Computed values

compound  symmetry  case  theory  remark  result
CoFe3(PO4)4  Pm  -  r2SCAN+U  -  energy of formation -2.12 eV/atom
C24H24Cl2N8O4Pt  P-1  -  r2SCAN+rVV10  -  mean Bader charge (Pt) 0.84 e; mean Bader charge (C) 0.42 e; mean Bader charge (O) -1.24 e; mean Bader charge (N) -1.31 e; mean Bader charge (H) 0.25 e; mean Bader charge (Cl) -0.78 e
ScAgAuAl  F-43m  -  r²SCAN  -  calculated band gap 0.00 eV
1L-gallium germanium telluride/1L-tin monosulfide  -  -  r2SCAN+rVV10 with HSE06 band edges  -  electron barrier from the lower sheet into the upper -0.824 eV
EuFeOSe  Cmc2_1  -  r2SCAN shifted to the HSE06 gap  -  calculated onset above band gap 0.04 eV; onset of direct absorption at 10 per μm 1.85 eV; direct absorption at 589 nm 30 per μm; efficiency of an ideal solar cell 0.5 μm thick by direct absorption 26.7 %
Ni2Ge  P2_1/m  -  r²SCAN  -  interband ε2 (3 eV) 10; interband ε2 (5 eV) 9.9
Cu2WTe4  P-42m  -  r2SCAN+rVV10 and r2SCAN  signs depend on the cell's orientation  piezoelectric stress coefficient (e14) 0.02 C/m²; piezoelectric stress coefficient (e36) 0.15 C/m²
Cs2LiGdCl6  Fm-3m  -  r2SCAN+rVV10  -  effective density of valence states at 300 K 5.7e+20 per cm³; distance to the next valence band of its spin 0.00 eV; distance to the valence top of the other spin 0.00 eV
PbVO2H  P4/mmm  -  GGA-PBEsol  not the ground state; doubtful  lowest optical phonon at the zone centre (negative if imaginary) 63.77 cm⁻¹
V4O7F5  P1  -  r2SCAN+U  -  electron mass (at 20° from [111]) 2.0 m_e; electron mass (at 24° from [1−1−1]) 5.4 m_e
NbFeSb  F-43m  holes  HSE06 with spin–orbit coupling  -  Seebeck coefficient at 600 K (doping 1e+18 per cm³) 750 μV/K; Seebeck coefficient at 600 K (doping 1e+19 per cm³) 552 μV/K; Seebeck coefficient at 600 K (doping 1e+20 per cm³) 355 μV/K; Seebeck coefficient at 600 K (doping 1e+21 per cm³) 170 μV/K
C6H10Cu2N20  P2_1/c  -  r2SCAN+rVV10  -  calculated least direct gap 0.95 eV
FrAsBrF3  C2/m  -  r²SCAN  -  distance to the next valence band 0.23 eV
LiCdF3  P6_322  -  r²SCAN  -  hole mass (in the ab plane) 2.3 m_e; hole mass (along c) 2.6 m_e
Mg4MnNb3N8  R-3m  -  r²SCAN  -  interband ε2 (0.5 eV) 22; interband ε2 (0.75 eV) 7.7; interband ε2 (1 eV) 3.2; interband ε2 (1.25 eV) 1.6; interband ε2 (1.5 eV) 1.5; interband ε2 (2 eV) 4.6
Hf2Nb2C3  R-3m  -  r²SCAN  -  energy of formation -0.86 eV/atom
AgSiTeO6  C2/c  -  r²SCAN  -  electron density of states mass 8.8 m_e; effective density of conduction states at 300 K 6.5e+20 per cm³; distance to the next conduction band of its spin 0.00 eV; hole mass 2.2 m_e; hole density of states mass 3.3 m_e; effective density of valence states at 300 K 1.5e+20 per cm³
CrCo6Al5  Cmmm  -  r²SCAN  -  largest spin moment within a sphere 2.02 μB
Sn(PF6)F  P1  p-type conduction  r2SCAN with spin–orbit coupling  The holes are so heavy that they may hop rather than move in bands, which the calculation assumes  Seebeck coefficient at 600 K (doping 1e+18 per cm³) 768 μV/K; Seebeck coefficient at 600 K (doping 1e+19 per cm³) 570 μV/K; Seebeck coefficient at 600 K (doping 1e+20 per cm³) 372 μV/K; Seebeck coefficient at 600 K (doping 1e+21 per cm³) 174 μV/K
K2Ba2SbBi  P4mm  -  DFT-LDA  without LO-TO splitting  top optical phonon 125 cm-1
rubidium auride oxide (110)/cubic cadmium selenide (110) interface  -  -  r2SCAN+rVV10  -  work of separation 0.32 J/m²; shortest distance across 3.39 Å
ZnMnTeO6  P-31c  -  r2SCAN+U  -  mean Bader charge (Zn) 1.47 e; mean Bader charge (Mn) 2.02 e; mean Bader charge (Te) 3.42 e; mean Bader charge (O) -1.15 e
Co4Ti3Fe  Im-3m  -  vdW-DF-cx  -  net moment 0.55 μB/atom
Sn4GeS4Se6  P3m1  -  HSE06+D3(BJ)  -  calculated widest gap near the Fermi level 0.648 eV; calculated gap between filled and empty levels 0.648 eV
LiSrBO3  P2_1/c  -  GGA-PBEsol  -  energy of formation -2.70 eV/atom
Ti5Rh2In4  Pbam  -  r²SCAN  -  electrons per atom (filled shells, Ti 3d) 2.9; band centre from the Fermi level (filled shells, Ti 3d) -1.91 eV; electrons per atom (filled shells, Rh 4d) 8.3; band centre from the Fermi level (filled shells, Rh 4d) -3.47 eV; electrons per atom (filled shells, In 5s) 1.1; band centre from the Fermi level (filled shells, In 5s) -6.49 eV
Ca2MgRh3  -  (10-10)-oriented film, thickness t ≈ 10 Å (ordered-cell indices), Sr substitution at the outermost Ca sites  GGA-PBEsol  -  mean distance to the nearest neighbour 2.720 Å; height between the outermost atoms 8.564 Å; distance from a replaced site to the nearest atom of the rest of the film 3.054 Å
Hf6RePb2  P-62m  -  r2SCAN+rVV10  -  bulk modulus 122 GPa
CuHg2GaTe4  Cm  -  r²SCAN  -  energy of formation -0.23 eV/atom
BaAgRhF6  P312  -  r²SCAN  -  largest electrons' part of the Pockels coefficient 0.88 pm/V
ScZrSnC  P-3m1  -  r²SCAN  -  states at Fermi level with spin-orbit coupling 0.48 per eV per atom
BaBiP  Cmcm  -  r2SCAN+rVV10  -  states at the Fermi level 0.41 per eV per atom